Simulation summary

| Compound | Symmetry | Case | Functional | Remark | Result |
|---|---|---|---|---|---|
| HfAgZn2 | Fm-3m | - | PBEsol | - | density of states within about 0.2 eV of the Fermi energy 0.461 states/eV per atom; Fermi-surface average of v$_{F}$ 5.227 10⁵ m/s; G$_{VRH}$ 41.27 GPa; E$_{VRH}$ 111.3 GPa; single-crystal elastic constant C11 151.4 GPa; single-crystal elastic constant C12 108.7 GPa |
| Mg$_{4}$AlSn | #123 | - | LDA | - | density of states within about 0.2 eV of the Fermi energy 0.324 states/eV per atom |
| HfZr2CoNi2Al3 | Amm2 | -1% biaxial strain in the (001) plane | SOGGA | - | density of states within about 0.2 eV of the Fermi energy 0.680 states/eV per atom; E$_{strain}$ 2.265 meV per atom; mean in-plane stress σ$_{∥}$ (positive = tensile) -2.291 GPa |
| TaPtS$_{4}$ | #10 | external pressure of 2 GPa | vdW-DF-cx | - | density of states within about 0.2 eV of the Fermi energy 0.542 states/eV per atom |
| LiNi$_{2}$P$_{2}$ | #139 | - | r2SCAN | - | density of states within about 0.2 eV of the Fermi energy 0.494 states/eV per atom |
| Cu3Te2 | P-3m1 | on the lattice of Ag3Te2 | PBEsol | - | density of states within about 0.2 eV of the Fermi energy 0.475 states/eV per atom; Drude plasma energy ħω_p averaged over directions 3.756 eV; Drude ħω_p (ab-plane component) 3.995 eV; Drude plasma energy ħω_p along the c axis 3.226 eV; product of resistivity and electron mean free path, averaged over directions 19.46 10⁻¹⁶ Ω m²; (ρλ)_ab 18.11 10⁻¹⁶ Ω m² |
| AgCu6Ge | P-6m2 | - | SCAN | - | density of states within about 0.2 eV of the Fermi energy 0.283 states/eV per atom |
| Cr2TaWN4 | P3m1 | - | v2-sregTM | doubtful: the average over energy may be far from the value at the Fermi level itself, and can even change the other way | density of states within about 0.2 eV of the Fermi energy 0.413 states/eV per atom |
| InBSb$_{2}$ | #160 | - | optB86b-vdW | - | density of states within about 0.2 eV of the Fermi energy 0.230 states/eV per atom; Fermi-surface average of v$_{F}$ 4.636 10⁵ m/s |
| Sc$_{2}$Ni$_{4}$AlSi$_{3}$ | #115 | +2.25% shear, axes [110] and [001] | vdW-DF-C09 | - | density of states within about 0.2 eV of the Fermi energy 0.575 states/eV per atom |
| Y$_{2}$Cu$_{6}$B | #225 | - | optB86b-vdW | - | density of states within about 0.2 eV of the Fermi energy 0.671 states/eV per atom |
| PdCrO4 | I41md | (110) surface, 8.9 Å film | LDA | - | density of states within about 0.2 eV of the Fermi energy 0.399 states/eV per atom; degree of spin polarisation around E$_{F}$ 14.77 %; maximum site-projected spin moment 1.659 μ_B |
| MnPd$_{7}$ | #225 | - | WC | not the ground state | density of states within about 0.2 eV of the Fermi energy 1.322 states/eV per atom; maximum site-projected spin moment 4.238 μ_B |
| ScNbCo$_{4}$ | #216 | - | r2SCAN+rVV10 | - | density of states within about 0.2 eV of the Fermi energy 1.232 states/eV per atom |
| 1T-TaSe$_{2}$ | #164 | +1% [1$\bar{1}$00] uniaxial strain | HSE06+D3(BJ) | - | density of states within about 0.2 eV of the Fermi energy 0.383 states/eV per atom; Fermi-surface average of v$_{F}$ 6.978 10⁵ m/s; E$_{strain}$ 1.011 meV per atom; axial stress under uniaxial loading (tensile positive) 1.637 GPa |
| CsTaBr$_{3}$ | #194 | - | r2SCAN+rVV10 | doubtful: the k-mesh, or the interpolation on it, may be too coarse | density of states within about 0.2 eV of the Fermi energy 0.296 states/eV per atom |
| SrHfCu$_{4}$Al$_{2}$ | #187 | cell parameters taken from CaHfCu$_{4}$Al$_{2}$ | SOGGA11 | - | density of states within about 0.2 eV of the Fermi energy 0.513 states/eV per atom |
| Fe$_{2}$In | #164 | cell parameters taken from Fe$_{2}$Al | PBEsol | - | density of states within about 0.2 eV of the Fermi energy 0.575 states/eV per atom; Fermi-surface average of v$_{F}$ 4.578 10⁵ m/s; degree of spin polarisation around E$_{F}$ -27.61 %; G$_{VRH}$ 87.52 GPa; E$_{VRH}$ 240.4 GPa; single-crystal elastic constant C11 495.1 GPa |
| TiTaCr$_{4}$ | #216 | - | HSE03+SOC | - | density of states within about 0.2 eV of the Fermi energy 0.443 states/eV per atom |
| BaIr$_{2}$Sn$_{2}$ | #139 | (101) surface, 4.2 Å thick film | r2SCAN | - | density of states within about 0.2 eV of the Fermi energy 0.411 states/eV per atom |
| Hf2Nb2Al3 | P6/mmm | on the lattice of Hf2Zr2Al3 | HISS | - | density of states within about 0.2 eV of the Fermi energy 0.456 states/eV per atom |
| Y$_{2}$ScIn$_{2}$ | #127 | (100) surface, 15.6 Å thick film | r2SCAN | - | density of states within about 0.2 eV of the Fermi energy 0.923 states/eV per atom |
| BaSrIrGa | #160 | (11$\bar{2}$0) surface, 6.5 Å thick film | r2SCAN+SOC | - | density of states within about 0.2 eV of the Fermi energy 0.770 states/eV per atom |
| Zr$_{2}$NiGeSi | #12 | - | HSE06 | - | density of states within about 0.2 eV of the Fermi energy 0.415 states/eV per atom |
| ZrSe$_{3}$ | #63 | -3% isotropic strain within the (010) plane | GFN1-xTB (tight binding) | doubtful: it relaxed to a cell whose proportions differ from the given one's by over 8% | density of states within about 0.2 eV of the Fermi energy 0.545 states/eV per atom; E$_{strain}$ 11.54 meV per atom; mean in-plane stress σ$_{∥}$ (positive = tensile) -4.484 GPa |
| Mg$_{6}$AlSn | #38 | - | r2SCAN+SOC | - | density of states within about 0.2 eV of the Fermi energy 0.320 states/eV per atom |
| HfNbSe$_{3}$Te | #156 | - | optB88-vdW | - | density of states within about 0.2 eV of the Fermi energy 0.526 states/eV per atom |
| Ni3In | P63/mmc | -2.4% uniaxial strain along [0001], other dimensions held | r2SCAN | - | density of states within about 0.2 eV of the Fermi energy 0.792 states/eV per atom; degree of spin polarisation around E$_{F}$ -59.79 %; maximum site-projected spin moment 0.305 μ_B; E$_{strain}$ 7.458 meV per atom; axial stress under uniaxial loading (tensile positive) -8.214 GPa |
| LuNi$_{4}$Ga$_{2}$Al | #166 | (10$\bar{1}$0)-plane biaxial strain: +1%, cell clamped out of plane | PBEsol | - | density of states within about 0.2 eV of the Fermi energy 0.497 states/eV per atom; E$_{strain}$ 2.384 meV per atom; mean in-plane stress σ$_{∥}$ (positive = tensile) 2.746 GPa |
| SrCu$_{2}$As$_{2}$ | #129 | (100) surface, 8.5 Å thick film | optPBE-vdW | - | density of states within about 0.2 eV of the Fermi energy 0.508 states/eV per atom |
| PtNiO$_{2}$ | - | thin (11$\bar{2}$0)-oriented layer, thickness ≈ 7 Å, indices referred to the ordered cell, Hg substituted for the outermost Ni | HSE06 | doubtful: the cells may be in different spin or electronic states, so their differences needn't come from the stated change | density of states within about 0.2 eV of the Fermi energy 0.196 states/eV per atom |
| NiAs-type NbS | P63/mmc | +3% uniaxial strain along [1-100], other dimensions held | LDA | - | density of states within about 0.2 eV of the Fermi energy 0.696 states/eV per atom; Fermi-surface average of v$_{F}$ 4.999 10⁵ m/s |